DFT results

Sr6Si2ON in Fm-3m by r2SCAN+rVV10 -> net magnetization 0.00 μB/atom
L12 FePd3 by r2SCAN+SOC -> net magnetization 1.10 μB/atom; vs observed: saturation moment per atom = 1.06 μB (Cu3Au type, 300 K)
La2NiO4 in Cmce by r2SCAN+U+rVV10 -> net magnetization 0.00 μB/atom
Sc3PuS6 in P21/m by DFT (r2SCAN) -> net magnetization 0.00 μB/atom
CuFeSb in R3m, (11-20) face, 8.1 Å thin film by DFT-PBEsol -> net magnetization 0.79 μB/atom
Hf3Sn in P63/mmc by DFT (r2SCAN) -> net magnetization 0.00 μB/atom
CrRh4Ir in Cmmm by DFT (r2SCAN) -> net magnetization 0.16 μB/atom
Cu2MnZrS4 in Fmm2 by PBEsol+SOC -> net magnetization 0.00 μB/atom
TlAgS in Pnma by HSE06+D3 -> net magnetization 0.00 μB/atom
Al2S3 (aluminum sulfide) in R-3m by r2SCAN+D4 -> net magnetization 0.00 μB/atom
Y2O2(O2) in P-3m1 by hybrid DFT (HSE06) -> net magnetization 0.00 μB/atom
Tl2Ge2Te3 in C2/c by r2SCAN+rVV10 -> net magnetization 0.00 μB/atom
Hf2C in R-3m by DFT (r2SCAN) -> net magnetization 0.00 μB/atom
Ni2RuPd in P4/mmm by DFT (r2SCAN) -> net magnetization 0.00 μB/atom
BaCu2F6 in P21/m by DFT (r2SCAN) -> net magnetization 0.00 μB/atom
SrPd2Al in Pnma by DFT (r2SCAN) -> net magnetization 0.00 μB/atom
Y2Co4SiGeAs2 in Amm2 by WC -> net magnetization 0.25 μB/atom
BiAuSc2O6 in Imma by r2SCAN+rVV10 -> net magnetization 0.00 μB/atom
KHC2O in P-1 by r2SCAN+rVV10 -> net magnetization 0.00 μB/atom
Rb2CuClF3 in Aea2 by DFT (r2SCAN) -> net magnetization 0.14 μB/atom
CuAl3Se in R-3m by DFT-PBEsol -> net magnetization 0.00 μB/atom
ordered W0.5Mo0.5Co in Cmmm, fixed TaMoCo2 cell by hybrid DFT (HSE06) -> net magnetization 0.97 μB/atom
MnAl (manganese aluminum) in Pmma by DFT (r2SCAN) -> net magnetization 0.00 μB/atom
MnFe5Pd2 in Pmmm by BLYP -> net magnetization 2.26 μB/atom
wurtzite indium nitride in P63mc by DFT (r2SCAN) -> net magnetization 0.00 μB/atom
Ba2SrRuSe6 in I4/m by PBEsol+SOC -> net magnetization 0.07 μB/atom
CaMnSnO4 in Pnma by r2SCAN+U -> net magnetization 0.00 μB/atom
NaLa2BiSeS in P3m1 by rev-vdW-DF2 -> net magnetization 0.00 μB/atom
Sc2Ir5AlB2 in P4/mbm by DFT (r2SCAN) -> net magnetization 0.00 μB/atom
Y2CoTiO6 in P21/c by r2SCAN+U -> net magnetization 0.00 μB/atom
Ca2IrGaO6 in C2/m by rMS-RPBEl -> net magnetization 0.20 μB/atom
GdFeSb3 in Pbcm by DFT (r2SCAN) -> net magnetization 0.00 μB/atom